DFT results

At the r2SCAN+U level, Ba5V5O14 (#5) shows a bulk over shear modulus of 2.09, a longitudinal sound speed of 5.55 km/s, a transverse sound speed of 3.00 km/s, a mean sound speed of 3.34 km/s, a Debye temperature of 409 K and a minimum lattice thermal conductivity of 1.1 W/(m K).

At the DFT (r2SCAN) level, Ti6BAs2 (#189) shows a states at the Fermi level per eV per atom of its element (Ti 3d) of 0.49, a states at the Fermi level per eV per atom of its element (B 2p) of 0.038, a states at the Fermi level per eV per atom of its element (As 4s) of 0.001 and a states at the Fermi level per eV per atom of its element (As 4p) of 0.051.

According to DFT (r2SCAN), Tb(SeO3)Cl (#62) has a rms displacement along one axis at 0 K (Tb) of 0.034 Å, a rms displacement along one axis at 0 K (Se) of 0.041 Å, a rms displacement along one axis at 0 K (Cl) of 0.066 Å and a rms displacement along one axis at 0 K (O) of 0.066 Å.

According to DFT (r2SCAN), Ca2AgGa3 (Cm) has a bulk modulus of 57 GPa.